Computed values

- triclinic Mo2O5Cl2 (P-1): r²SCAN+D4 total magnetic moment 0.00 μB per formula unit
- rhombohedral Na2TlNpBr6 (R3): r²SCAN+rVV10 total magnetic moment 4.0 μB per formula unit
- ZnPo (F-43m): HSEsol total magnetic moment 0.00 μB per formula unit
- orthorhombic Al3SeS2Cl3 (Pmn21): r²SCAN+rVV10 total magnetic moment 0.00 μB per formula unit
- tetragonal Mg3MnTe4 (P-4m2): GGA-PBE total magnetic moment 0.00 μB per formula unit
- tetragonal Mn2NiMg3 (P4/mmm): BLYP (remark: another spin order may be lower) total magnetic moment 6.32 μB per formula unit
- rhombohedral Ba14AcBi6In6PaO42 (R-3): r²SCANh total magnetic moment 0.00 μB per formula unit
- HgZn2Be2S5 (P2/c): r²SCAN+rVV10 total magnetic moment 0.00 μB per formula unit